DFT results

With r2SCAN, we obtain for CePdSn (space group Pnma) a net moment per formula unit of 0.00 μB. With rMS-RPBEl, we obtain for Mo3Pt3Co2 (space group Pmm2) (remark: another spin order may be lower) a net moment per formula unit of 3.26 μB. With r2SCAN+rVV10, we obtain for lithium calcium orthosilicate (space group I-42m) a net moment per formula unit of 0.00 μB. With r2SCAN+rVV10, we obtain for NdMo6Se8 (space group R-3) (remark: 4f moments left out) a net moment per formula unit of 0.00 μB. Calculations on GeSiO4 (space group Cmmm) with r2SCAN+rVV10 yield a net moment per formula unit of 0.00 μB. With r2SCAN+rVV10, we obtain for InI2F (space group I4/m) a net moment per formula unit of 0.00 μB. Calculations on W3ReGeAs5 (space group Cm) with PBEsol yield a net moment per formula unit of 0.00 μB. With r2SCAN, we obtain for Li2AgAl (space group F-43m) a net moment per formula unit of 0.00 μB.